DFT results

Calculations on Cl₈NW₂ [P1̄] with r2SCAN+U+rVV10 yield an electrons per atom (filled shells, W 5d) of 3.6, a band centre from the valence band top (filled shells, W 5d) of -4.20 eV, an electrons per atom (filled shells, N 2p) of 3.7, a band centre from the valence band top (filled shells, N 2p) of -4.10 eV, an electrons per atom (filled shells, Cl 3p) of 5.3 and a band centre from the valence band top (filled shells, Cl 3p) of -2.76 eV. Calculations on AsO₁₂Sb₃Tl₂ [P312] with r2SCAN+rVV10 yield a density of 7.13 g/cm³, an energy above competing phases of 58 meV/atom, a cohesive energy of 4.14 eV/atom and a states at Fermi level of 0.26 per eV per atom. Calculations on scheelite-type sodium pertechnetate [I4₁/a] with r2SCAN yield a density of 3.74 g/cm³, an energy above competing phases of -143 meV/atom and a cohesive energy of 4.89 eV/atom. Calculations on TiNiSi-type AlHoPd with r2SCAN (remark: metallic, and in good metals electrons carry most of the heat) yield a bulk over shear modulus of 2.98, a longitudinal sound speed of 4.27 km/s, a transverse sound speed of 2.06 km/s, a mean sound speed of 2.31 km/s, a Debye temperature of 256 K and a minimum lattice thermal conductivity of 0.65 W/(m K). With r2SCAN+U, we obtain for Co₂O₄Sr [Pmmn] (without spin polarization) a formation energy of -1.8 eV/atom. Calculations on CrIr₆Ni [P4/mmm] with r2SCAN yield a magnetisation of 0.086 T and a spin polarisation at Fermi level of -28 %. Calculations on FeRh5Al6 [Immm] with r2SCAN yield a largest spin moment within a sphere of 0.51 μB. With vdW-DF-cx, we obtain for Cs₃F₆Ti [I4/mmm] a largest spin moment on one atom of 0.893 μB. With r2SCAN, we obtain for CdAl₂O₄ (cadmium aluminate) [Pnma] a volume of 9 Å³/atom. Calculations on CdCN₂ (cadmium cyanamide) [R3̄m] (-1.5% uniaxial strain parallel to [112̄0]) with r2SCAN+rVV10 yield a computed band gap of 2.8 eV. With r2SCAN, we obtain for DyHg [Pm-3m] an interband ε2 (0.5 eV) of 21, an interband ε2 (0.75 eV) of 14, an interband ε2 (1 eV) of 15, an interband ε2 (1.25 eV) of 19, an interband ε2 (1.5 eV) of 20 and an interband ε2 (2 eV) of 16. Calculations on glassy MgSiON (27.2 at.% Mg, 16 at.% Si, 52.3 at.% O and 4.5 at.% N) with a learned potential yield a density of 2.803 g/cm³, a number density of 83.99 atoms/nm³ and a mean coordination of the cations of 4.537.